{"formula": "Na2Mg2NiH6 (sodium magnesium nickel hydride)", "sg": "No. 62", "xc": "r2SCAN", "unit-cell volume [Å³]": 505.6, "number of atoms in the cell": 44, "volume per atom [Å³]": 11.49}
{"formula": "Y-Ag-Bi compound Y2AgBi4", "sg": "No. 115", "xc": "r2SCAN+rVV10", "unit-cell volume [Å³]": 198.9, "number of formula units Z": 1, "volume per atom [Å³]": 28.41}
{"formula": "KLi2Sb (potassium lithium antimonide)", "sg": "No. 225", "xc": "PBE", "unit-cell volume (16 atoms) [Å³]": 376.6}
{"formula": "KInBa2Br6", "sg": "R3", "xc": "PET-OMAD-S (machine-learned potential)", "unit-cell volume (hexagonal axes) [Å³]": 1227, "number of atoms in the cell": 30}
{"formula": "Zr2AuP (zirconium gold phosphide)", "sg": "No. 166", "xc": "r2SCAN", "unit-cell volume (hexagonal axes, 12 atoms) [Å³]": 240.5}
{"formula": "Pb5Ge3O11", "sg": "No. 143", "xc": "RPBE", "unit-cell volume [Å³]": 1108, "number of formula units Z": 3}
{"formula": "PbSn2SSe2", "sg": "No. 156", "xc": "PET-OMAD-S (machine-learned potential)", "unit-cell volume [Å³]": 156.7, "number of formula units Z": 1}
{"formula": "K-Pd-Sn compound KPd2Sn", "sg": "No. 166", "xc": "r2SCAN", "unit-cell volume (hexagonal axes) [Å³]": 321.0, "number of formula units Z": 3}